formula	space group	method	formation energy [eV per atom]	experiment
monoclinic Cu3InGa2O6	C2/m	WC	-1.27	-
trigonal Fr2HfCl6	P-3m1	HSEsol	-2.17	-
AgCu2Al	P-6m2	rev-vdW-DF2	0.17	-
tetragonal TaNb4OsSi2	I4/mcm	PBE	-0.39	-
Li3HoO3	R-3c	r²SCAN	-2.47	-
CsTiBr3	P63/mmc	r2SCAN+rVV10	-1.72	-
monoclinic MnTaO3F	C2/m	r2SCAN+U	-2.97	-
tetragonal WMoNi6	P4/mmm	r²SCAN	-0.03	-
triclinic Ba3Hf3Ge2S11	P-1	r2SCAN+rVV10	-1.71	-
cubic Mn2CrO4	Fd-3m	r2SCAN+rVV10	-2.04	-
NaMn2As2	P4mm	r²SCAN	-0.46	-
half-Heusler TiPtGe	F-43m	optB88-vdW	-0.85	-
monoclinic RbLiSiO3	Cc	r²SCAN	-2.59	-
orthorhombic PbSn2Se3	Cmc2_1	r2SCAN+rVV10	-0.52	-
tetragonal Mg2Ni6BH	P4/mmm	r²SCAN	-0.23	-
orthorhombic indium monosulfide	-	rev-vdW-DF2	-0.56	formation enthalpy -133.9 kJ/mol (298 K)
rhombohedral PbGeF8	R-3	r²SCAN	-2.29	-
GaSi2P	Pmm2	r²SCAN	-0.23	-
orthorhombic ScGa3O6	Pna2_1	r²SCAN	-2.48	-
orthorhombic Ta3GeC	Pnma	r²SCAN	-0.49	-
triclinic RhReAs2Te2	P-1	r2SCAN+rVV10	-0.36	-
tetragonal ScFe2Rh5	P4/mmm	PBE	-0.32	-
NiAs-type IrTe	-	r²SCAN	0.07	-
Sr2AlSbO6	Fm-3m	r²SCAN	-2.79	-